DFT results

monoclinic Bi(TeO3)I (space group P2_1/c, no. 14)
functional: r2SCAN+rVV10
Bi 6s PDOS per atom integrated over occupied states: 1.9
Bi 6s-band center vs. VBM (occupied states): -8.87 eV
Bi 6p PDOS per atom integrated over occupied states: 1.5
Bi 6p-band center vs. VBM (occupied states): -4.13 eV
Te 5s PDOS per atom integrated over occupied states: 1.4
Te 5s-band center vs. VBM (occupied states): -8.84 eV

rhombohedral Ir4Cu3 (space group R3, no. 146)
functional: r2SCAN+SOC
DOS within ~0.2 eV of EF: 0.892 states/eV per atom

orthorhombic Cs2BiBr5 (space group Pnma, no. 62)
functional: hybrid DFT (HSE06)
calculated E_gap: 3.88 eV

orthorhombic Sr2MgPuS5 (space group Cmc2_1, no. 36)
functional: DFT (r2SCAN)
E_hull: 38 meV per atom
E_coh: 4.63 eV per atom
crystal density: 4.56 g/cm^3
energy of formation including the spin-orbit interaction: -2.051 eV per atom

tetragonal NiPdTeO6 (space group P4_2nm, no. 102)
functional: r2SCAN+U
electron DOS mass mde: 0.80 mₑ
Nc at room temperature: 1.8e+19 cm⁻³
energy separation to the next conduction band of the same spin: 0.10 eV
hole effective mass: 9.8 mₑ
hole DOS effective mass: 8.9 mₑ
valence-band effective DOS at room temperature: 6.7e+20 cm⁻³

monoclinic SrNi3Ge2 (space group C2/m, no. 12)
functional: DFT (r2SCAN)
V/N: 16.5 Å^3/atom

orthorhombic BaCu2SiTe4 (space group I222, no. 23)
functional: r2SCAN+rVV10
crystal density: 5.45 g/cm^3

Sc4PTeSe2 (space group P2/m)
functional: DFT (r2SCAN)
interband contribution to ε2 at 0.5 eV: 34
interband contribution to ε2 at 0.75 eV: 8.7
interband contribution to ε2 at 1 eV: 5.9
interband contribution to ε2 at 1.25 eV: 9.4
interband contribution to ε2 at 1.5 eV: 13
interband contribution to ε2 at 2 eV: 5.7

Sr2YTaO6 (space group P21/c)
functional: DFT (r2SCAN)
valence-band separation Ev1 − Ev2: 0.00 eV

orthorhombic Pt2Al (space group Pmma, no. 51), -2% biaxial strain parallel to (100)
functional: MEAM (force field)
V/N: 14.2 Å^3/atom

triclinic Na3CuNb4O12(001) surface (space group P-1, no. 2)
functional: the study of adsorption in HSE06+D4 (starting from r2SCAN's structures)
HSE06-D4 adsorption energy of CO: -1.01 eV
HSE06-D4 adsorption energy of H2O: -0.57 eV
CO adsorption energy minus H2O adsorption energy using HSE06 with Grimme's D4 dispersion correction: -0.44 eV

monoclinic LiSrGdS3 (space group C2/m, no. 12)
functional: DFT (r2SCAN)
calculated E_gap: 2.02 eV

β-potassium silanide
functional: DFT (r2SCAN)
wavenumber of the highest-lying longitudinal polar phonon: 2000 cm^-1

Ca2Sc3S6 (space group C2/m)
functional: DFT (r2SCAN)
remark: metallic, and in good metals electrons carry most of the heat
K/μ: 1.46
longitudinal sound velocity: 6.69 km/s
transverse speed of sound: 4.00 km/s
average elastic wave velocity vm: 4.43 km/s
Debye temperature (ΘD): 474 K
minimum lattice thermal conductivity κ_min: 1.1 W/m-K

Sr4SbBiO (space group I4mm)
functional: vdW-DF-cx
remark: doubtful: it includes the strain energy of another functional's geometry
ΔHf: -1.77 eV per atom

monoclinic MgSeF6 (space group P2_1/c, no. 14)
functional: DFT (r2SCAN)
K/μ: 0.90
longitudinal sound velocity: 4.39 km/s
transverse speed of sound: 2.94 km/s
average elastic wave velocity vm: 3.21 km/s
Debye temperature (ΘD): 405 K
minimum lattice thermal conductivity κ_min: 1.0 W/m-K

monoclinic ZrSHBr (space group Cm, no. 8)
functional: r2SCAN+D3(BJ)
calculated E_gap: 2.31 eV

trigonal hafnium molybdate (space group P-31c, no. 163)
functional: r2SCAN+rVV10
E_hull: 22 meV per atom
E_coh: 6.33 eV per atom
crystal density: 4.96 g/cm^3
energy of formation including the spin-orbit interaction: -2.556 eV per atom

rock-salt BaO (space group Fm-3m)
functional: revPBE
bulk modulus B0: 63 GPa
observed: bulk modulus = 74.06 GPa (298 K, isothermal)

hexagonal Ba10Al3Ge7 (space group P6_3/mcm, no. 193)
functional: DFT (r2SCAN)
electron population outside the atomic regions per formula unit: 0.14

TiRhIr6 (space group Fm-3m)
functional: DFT (r2SCAN)
C11: 547 GPa
C12: 230 GPa
C44: 260 GPa

R-3c InF3(10-14) on Fm-3m Cs2TeBr6(100)
functional: r2SCAN+rVV10 with HSE06 band edges
valence band offset of the film with respect to the substrate: -3.81 eV
conduction band offset of the film with respect to the substrate: 0.19 eV

tetragonal Sr8Bi4H2O (space group I4/mmm, no. 139)
functional: r2SCAN shifted to the HSE06 gap + spin-orbit coupling
static index of refraction (electronic only): 2.93
high-frequency dielectric constant ε∞: 8.57
index of refraction n for 589 nm light: 3.62
birefringence in the long-wavelength limit: 0.080
birefringence value (Δn) at λ = 589 nm: 0.111
photon energy hν at the 1 per micron onset of direct absorption: 1.16 eV

tetragonal SrCuO2
functional: DFT (r2SCAN)
bulk modulus B0: 124 GPa

NbCoB2 (space group Pnma), (100) surface, ending in half a plane of Co over Nb, B, B, B, B, Nb, 2 Co and Nb
functional: DFT (r2SCAN)
local magnetic moment of the topmost Co atoms: 1.48 μ_B

MoSe2(0001) (P6_3/mmc) on top of SrCO3(001) (Pnma)
functional: r2SCAN+rVV10
interfacial work of separation: 0.302 J m-2
shortest interatomic distance across the interface: 3.09 Å
interface dipole potential: 0.293 eV

monoclinic Ca3TiO5 (space group Cc, no. 9), NSP calculation
functional: DFT (r2SCAN)
V/N: 13.0 Å^3/atom

rhombohedral Ba4CaMn2MoO12 (space group R3m, no. 160)
functional: r2SCAN+U
Curie-Weiss temperature θCW: -63 K

tetragonal Mg24Zn7CrTe32 (space group P-42m, no. 111)
functional: r2SCAN+rVV10
bulk modulus B0: 41 GPa

tetragonal TiTa2Mo5 (space group I4/mmm, no. 139)
functional: DFT (r2SCAN)
bulk modulus B0: 236 GPa

MoPt9Al2 (space group P4/mmm)
functional: DFT (r2SCAN)
N(EF) including spin-orbit coupling: 0.43 per eV per atom

Sc2Ni2Sn (space group Immm)
functional: DFT (r2SCAN)
bare intraband plasma frequency ħω_p: 3.82 eV
minimum unscreened ħω_p over polarizations: 2.20 eV
energy of the lowest-lying plasmon: 14.09 eV
solar absorptance of an opaque sample: 44 %
daylight transmittance of a 10 nm film: 24 %
width of the photon-energy range with hyperbolic dispersion: 0.00 eV